{"formula": "In0.3125Al0.5Ga0.1875N/In0.1875Al0.5Ga0.3125N heterojunction grown on GaN(0001)", "xc": "HSE06 + spin-orbit coupling", "barrier height for electrons going from the first layer to the second layer [eV]": 0.443, "calculated Eg(second layer) [eV]": 3.369}
{"formula": "β-Al0.25Ga1.75O3/β-Ga2O3 on β-Al0.75Ga1.25O3(001)", "xc": "a dielectric-dependent hybrid + spin-orbit coupling", "barrier height for electrons going from the first layer to the second layer [eV]": -0.193, "calculated Eg(first layer) [eV]": 5.41, "calculated Eg(second layer) [eV]": 5.21}
{"formula": "InAlAs (62.5% In)/InAlAs (43.75% In) heterojunction grown on InP(001)", "xc": "HSE06 + spin-orbit coupling", "barrier height for electrons going from the first layer to the second layer [eV]": 0.261, "barrier height for holes going from the first layer to the second layer [eV]": 0.118, "calculated Eg(first layer) [eV]": 1.149, "calculated Eg(second layer) [eV]": 1.528}
{"formula": "β-AlIn0.25Ga0.75O3/β-(Al0.375Ga0.625)2O3 heterojunction grown on β-Ga2O3(001)", "xc": "a dielectric-dependent hybrid + spin-orbit coupling", "barrier height for electrons going from the first layer to the second layer [eV]": 0.103, "calculated Eg(first layer) [eV]": 5.706, "calculated Eg(second layer) [eV]": 5.714}
{"formula": "Zn0.125Mg0.875S0.25Te0.75/Zn0.5Mg0.5Se0.125Te0.875 on CdSe(110)", "xc": "HSE06 + spin-orbit coupling", "barrier height for electrons going from the first layer to the second layer [eV]": 0.223, "barrier height for holes going from the first layer to the second layer [eV]": -0.337, "calculated Eg(first layer) [eV]": 2.518, "calculated Eg(second layer) [eV]": 2.405}
{"formula": "Ge/SiGe (62.5% Ge) heterojunction grown on Si0.25Ge0.75(001)", "xc": "HSE06 + spin-orbit coupling", "barrier height for electrons going from the first layer to the second layer [eV]": -0.172, "barrier height for holes going from the first layer to the second layer [eV]": 0.337, "calculated Eg(first layer) [eV]": 0.704, "calculated Eg(second layer) [eV]": 0.869}
{"formula": "CdSe/CdSSe (75% Se) heterojunction grown on GaSb(001)", "xc": "HSE06 + spin-orbit coupling", "barrier height for electrons going from the first layer to the second layer [eV]": 0.015, "barrier height for holes going from the first layer to the second layer [eV]": 0.080, "calculated Eg(first layer) [eV]": 1.388, "calculated Eg(second layer) [eV]": 1.483}
{"formula": "GaAsSb (50% Sb)/AlGaSb (25% Al) heterojunction grown on InAs(001)", "xc": "HSE06 + spin-orbit coupling", "barrier height for electrons going from the first layer to the second layer [eV]": 0.621, "barrier height for holes going from the first layer to the second layer [eV]": -0.022, "calculated Eg(first layer) [eV]": 0.299, "calculated Eg(second layer) [eV]": 0.898}